First-principles data

Within HSE06 hybrid DFT, P in place of Si at the interface of SiO2 on Si(001), abrupt model (1.69×10¹⁴ per cm²) (remark: includes band bending; an idealized interface; this method failed its lab check) is found to have a dopant-induced potential step at the SiO2/Si interface (positive when SiO2 bands rise relative to Si) of -0.67 eV.